Within r2SCAN meta-GGA, monoclinic Ag₃PbBr₂F₆ in No. 12 is found to have an electrons per atom (filled shells, Br 4p) of 5.4, a band centre from the Fermi level (filled shells, Br 4p) of -2.37 eV, an electrons per atom (filled shells, F 2p) of 5.6 and a band centre from the Fermi level (filled shells, F 2p) of -3.84 eV.
tetragonal SrPt₂Al₉ in No. 141 was studied in r2SCAN meta-GGA, where its electrons per atom (filled shells, Pt 5d) equals 9.0, its band centre from the Fermi level (filled shells, Pt 5d) equals -4.88 eV, its electrons per atom (filled shells, Al 3p) equals 2.3 and its band centre from the Fermi level (filled shells, Al 3p) equals -4.31 eV.
Within r2SCAN meta-GGA, orthorhombic KZrSnF₇ in No. 53 is found to have an electrons per atom (filled shells, Sn 5p) of 0.9, a band centre from the valence band top (filled shells, Sn 5p) of -3.62 eV, an electrons per atom (filled shells, F 2p) of 5.6 and a band centre from the valence band top (filled shells, F 2p) of -4.13 eV.
rhombohedral Sc₈SiTe₄Se₃ in No. 166 was studied in r2SCAN meta-GGA, where its electrons per atom (filled shells, Sc 3d) equals 1.9, its band centre from the Fermi level (filled shells, Sc 3d) equals -2.84 eV, its electrons per atom (filled shells, Si 3p) equals 3.4, its band centre from the Fermi level (filled shells, Si 3p) equals -2.46 eV, its electrons per atom (filled shells, Te 5s) equals 1.7 and its band centre from the Fermi level (filled shells, Te 5s) equals -12.51 eV.
Within r2SCAN meta-GGA, Pd5Cu4Ga in P4/mmm is found to have an electrons per atom (filled shells, Pd 4d) of 9.4, a band centre from the Fermi level (filled shells, Pd 4d) of -2.91 eV, an electrons per atom (filled shells, Cu 3d) of 9.8, a band centre from the Fermi level (filled shells, Cu 3d) of -2.08 eV, an electrons per atom (filled shells, Ga 4s) of 1.0 and a band centre from the Fermi level (filled shells, Ga 4s) of -7.74 eV.
Within r2SCAN+U, triclinic CoMn₂O₄ in No. 1 is found to have an electrons per atom (filled shells, Co 3d) of 7.1, a band centre from the valence band top (filled shells, Co 3d) of -3.29 eV, an electrons per atom (filled shells, Mn 3d) of 5.0, a band centre from the valence band top (filled shells, Mn 3d) of -3.62 eV, an electrons per atom (filled shells, O 2p) of 5.1 and a band centre from the valence band top (filled shells, O 2p) of -3.93 eV.
rhombohedral Ca₂LaZn₂In₂ in No. 166 was studied in r2SCAN meta-GGA, where its electrons per atom (filled shells, La 5d) equals 2.3, its band centre from the Fermi level (filled shells, La 5d) equals -1.95 eV, its electrons per atom (filled shells, La 4f) equals 0.1, its band centre from the Fermi level (filled shells, La 4f) equals -1.29 eV, its electrons per atom (filled shells, Zn 3d) equals 10 and its band centre from the Fermi level (filled shells, Zn 3d) equals -7.43 eV.
Within r2SCAN+rVV10, orthorhombic Ga₂ThBr₆ in No. 58 is found to have an electrons per atom (filled shells, Br 4p) of 5.3 and a band centre from the valence band top (filled shells, Br 4p) of -2.63 eV.
orthorhombic ordered Hg₀.₂₅Cd₀.₇₅S in No. 31 was studied in r2SCAN+rVV10, where its electrons per atom (filled shells, Hg 5d) equals 10, its band centre from the valence band top (filled shells, Hg 5d) equals -6.09 eV, its electrons per atom (filled shells, Cd 4d) equals 10, its band centre from the valence band top (filled shells, Cd 4d) equals -7.70 eV, its electrons per atom (filled shells, S 3p) equals 5.2 and its band centre from the valence band top (filled shells, S 3p) equals -2.18 eV.
orthorhombic BaSr₂ZrO₅ in No. 71 was studied in r2SCAN meta-GGA, where its electrons per atom (filled shells, Ba 5p) equals 5.9, its band centre from the valence band top (filled shells, Ba 5p) equals -11.42 eV, its electrons per atom (filled shells, Zr 4d) equals 1.9, its band centre from the valence band top (filled shells, Zr 4d) equals -2.59 eV, its electrons per atom (filled shells, O 2p) equals 5.2 and its band centre from the valence band top (filled shells, O 2p) equals -1.39 eV.
Within r2SCAN meta-GGA, CaScS2F in P4/nmm is found to have an electrons per atom (filled shells, Sc 3d) of 1.5, a band centre from the valence band top (filled shells, Sc 3d) of -2.41 eV, an electrons per atom (filled shells, S 3p) of 5.0, a band centre from the valence band top (filled shells, S 3p) of -1.99 eV, an electrons per atom (filled shells, F 2p) of 5.8 and a band centre from the valence band top (filled shells, F 2p) of -4.27 eV.
Ni4Pt5Ag in P4/mmm was studied in r2SCAN meta-GGA, where its electrons per atom (filled shells, Ni 3d) equals 8.7, its band centre from the Fermi level (filled shells, Ni 3d) equals -2.10 eV, its electrons per atom (filled shells, Pt 5d) equals 9.0, its band centre from the Fermi level (filled shells, Pt 5d) equals -3.48 eV, its electrons per atom (filled shells, Ag 4d) equals 9.8 and its band centre from the Fermi level (filled shells, Ag 4d) equals -4.51 eV.
Within r2SCAN+U, tetragonal CdFeNpO₆ in No. 102 is found to have an electrons per atom (filled shells, Cd 4d) of 9.9, a band centre from the valence band top (filled shells, Cd 4d) of -6.46 eV, an electrons per atom (filled shells, Fe 3d) of 5.6, a band centre from the valence band top (filled shells, Fe 3d) of -5.82 eV, an electrons per atom (filled shells, Np 6d) of 1.7 and a band centre from the valence band top (filled shells, Np 6d) of -3.76 eV.
BaSr2Au9 in R-3m was studied in r2SCAN meta-GGA, where its electrons per atom (filled shells, Ba 5p) equals 6.0, its band centre from the Fermi level (filled shells, Ba 5p) equals -13.93 eV, its electrons per atom (filled shells, Au 5d) equals 9.8 and its band centre from the Fermi level (filled shells, Au 5d) equals -4.57 eV.
Within r2SCAN+rVV10, YbSc2Bi in Cmcm is found to have an electrons per atom (filled shells, Yb 5d) of 1.7, an electrons per atom (filled shells, Yb 4f) of 13.8, a band centre from the Fermi level (filled shells, Yb 4f) of -0.26 eV, an electrons per atom (filled shells, Sc 3d) of 1.8, a band centre from the Fermi level (filled shells, Sc 3d) of -1.06 eV and an electrons per atom (filled shells, Bi 6s) of 1.5.
orthorhombic EuAg₂SnS₄ in No. 23 was studied in r2SCAN meta-GGA, where its electrons per atom (filled shells, Ag 4d) equals 9.8, its band centre from the valence band top (filled shells, Ag 4d) equals -4.56 eV, its electrons per atom (filled shells, Eu 5d) equals 1.2, its electrons per atom (filled shells, Eu 4f) equals 7.0, its band centre from the valence band top (filled shells, Eu 4f) equals -0.05 eV and its electrons per atom (filled shells, Sn 5s) equals 1.2.
tetragonal Al₂CO in No. 115 was studied in r2SCAN meta-GGA, where its electrons per atom (filled shells, Al 3p) equals 1.2, its band centre from the valence band top (filled shells, Al 3p) equals -5.62 eV, its electrons per atom (filled shells, C 2p) equals 4.0, its band centre from the valence band top (filled shells, C 2p) equals -1.90 eV, its electrons per atom (filled shells, O 2p) equals 5.1 and its band centre from the valence band top (filled shells, O 2p) equals -5.94 eV.
Within r2SCAN+U, rhombohedral Sr₂La₃CoFe₄O₁₅ in No. 160 is found to have an electrons per atom (filled shells, La 5d) of 1.1, a band centre from the Fermi level (filled shells, La 5d) of -3.20 eV, an electrons per atom (filled shells, La 4f) of 0.2, a band centre from the Fermi level (filled shells, La 4f) of -2.24 eV, an electrons per atom (filled shells, Co 3d) of 7.1 and a band centre from the Fermi level (filled shells, Co 3d) of -2.14 eV.
Within r2SCAN meta-GGA, tetragonal La₂Ir₄ZnSi₃ in No. 115 is found to have an electrons per atom (filled shells, Zn 3d) of 9.9, a band centre from the Fermi level (filled shells, Zn 3d) of -7.52 eV, an electrons per atom (filled shells, Si 3p) of 2.8 and a band centre from the Fermi level (filled shells, Si 3p) of -4.11 eV.
Within r2SCAN meta-GGA, orthorhombic Ru₃Al₂Ge in No. 65 is found to have an electrons per atom (filled shells, Ru 4d) of 7.6, a band centre from the Fermi level (filled shells, Ru 4d) of -2.29 eV, an electrons per atom (filled shells, Al 3p) of 2.0, a band centre from the Fermi level (filled shells, Al 3p) of -3.95 eV, an electrons per atom (filled shells, Ge 4s) of 1.2 and a band centre from the Fermi level (filled shells, Ge 4s) of -9.94 eV.
trigonal Sr₃Sc₂IrO₉ in No. 164 was studied in r2SCAN meta-GGA, where its electrons per atom (filled shells, Sc 3d) equals 1.3, its band centre from the valence band top (filled shells, Sc 3d) equals -2.60 eV, its electrons per atom (filled shells, Ir 5d) equals 6.0, its band centre from the valence band top (filled shells, Ir 5d) equals -5.25 eV, its electrons per atom (filled shells, O 2p) equals 5.0 and its band centre from the valence band top (filled shells, O 2p) equals -2.35 eV.
monoclinic YBSe₃ in No. 14 was studied in r2SCAN meta-GGA, where its electrons per atom (filled shells, Y 4d) equals 1.7, its electrons per atom (filled shells, B 2p) equals 2.3, its electrons per atom (filled shells, Se 4p) equals 4.4 and its band centre from the valence band top (filled shells, Se 4p) equals -2.47 eV.
Within r2SCAN+rVV10, Ir2Te2BrCl in Pmm2 is found to have an electrons per atom (filled shells, Ir 5d) of 7.9, a band centre from the Fermi level (filled shells, Ir 5d) of -2.73 eV, an electrons per atom (filled shells, Te 5s) of 1.8, a band centre from the Fermi level (filled shells, Te 5s) of -12.25 eV, an electrons per atom (filled shells, Te 5p) of 3.9 and a band centre from the Fermi level (filled shells, Te 5p) of -4.24 eV.
Within r2SCAN meta-GGA, Ti3Nb2 in I4/mmm is found to have an electrons per atom (filled shells, Ti 3d) of 2.8, a band centre from the Fermi level (filled shells, Ti 3d) of -1.20 eV, an electrons per atom (filled shells, Nb 4d) of 4.5 and a band centre from the Fermi level (filled shells, Nb 4d) of -1.54 eV.
IrZn15 in P-6m2 was studied in r2SCAN meta-GGA, where its electrons per atom (filled shells, Ir 5d) equals 8.6, its band centre from the Fermi level (filled shells, Ir 5d) equals -2.71 eV, its electrons per atom (filled shells, Zn 3d) equals 10 and its band centre from the Fermi level (filled shells, Zn 3d) equals -7.97 eV.
monoclinic MgPdSn₃ in No. 12 was studied in r2SCAN meta-GGA, where its electrons per atom (filled shells, Pd 4d) equals 9.4, its band centre from the Fermi level (filled shells, Pd 4d) equals -3.80 eV, its electrons per atom (filled shells, Sn 5s) equals 1.6, its band centre from the Fermi level (filled shells, Sn 5s) equals -7.00 eV, its electrons per atom (filled shells, Sn 5p) equals 2.6 and its band centre from the Fermi level (filled shells, Sn 5p) equals -3.12 eV.
Within r2SCAN meta-GGA, La2AgGa3 in Fmmm is found to have an electrons per atom (filled shells, Ga 4s) of 1.1, a band centre from the Fermi level (filled shells, Ga 4s) of -6.36 eV, an electrons per atom (filled shells, Ga 4p) of 2.3 and a band centre from the Fermi level (filled shells, Ga 4p) of -1.98 eV.
monoclinic ZrV₂Te₆ in No. 12 was studied in r2SCAN+rVV10, where its electrons per atom (filled shells, Zr 4d) equals 3.0, its electrons per atom (filled shells, V 3d) equals 3.8, its band centre from the Fermi level (filled shells, V 3d) equals -1.53 eV, its electrons per atom (filled shells, Te 5s) equals 1.8, its band centre from the Fermi level (filled shells, Te 5s) equals -10.94 eV and its electrons per atom (filled shells, Te 5p) equals 4.3.
Within r2SCAN meta-GGA, monoclinic MgInSn₄ in No. 14 is found to have an electrons per atom (filled shells, Sn 5p) of 2.5 and a band centre from the Fermi level (filled shells, Sn 5p) of -3.12 eV.
trigonal Pu₃I₇Cl in No. 156 was studied in r2SCAN+rVV10, where its electrons per atom (filled shells, Pu 6d) equals 1.7, its electrons per atom (filled shells, Pu 5f) equals 5.6, its band centre from the Fermi level (filled shells, Pu 5f) equals -1.04 eV, its electrons per atom (filled shells, I 5p) equals 5.2, its band centre from the Fermi level (filled shells, I 5p) equals -3.28 eV and its electrons per atom (filled shells, Cl 3p) equals 5.3.
Within r2SCAN+U, β-KCeF₄ is found to have an electrons per atom (filled shells, K 3p) of 6.0, a band centre from the valence band top (filled shells, K 3p) of -13.36 eV, an electrons per atom (filled shells, Ce 5d) of 0.9, a band centre from the valence band top (filled shells, Ce 5d) of -6.15 eV, an electrons per atom (filled shells, Ce 4f) of 1.2 and a band centre from the valence band top (filled shells, Ce 4f) of -0.34 eV.
rhombohedral Sr₂Pd₆GaAs in No. 166 was studied in r2SCAN meta-GGA, where its electrons per atom (filled shells, Pd 4d) equals 9.4, its band centre from the Fermi level (filled shells, Pd 4d) equals -2.56 eV, its electrons per atom (filled shells, Ga 4s) equals 1.2, its band centre from the Fermi level (filled shells, Ga 4s) equals -6.84 eV, its electrons per atom (filled shells, Ga 4p) equals 2.3 and its band centre from the Fermi level (filled shells, Ga 4p) equals -2.56 eV.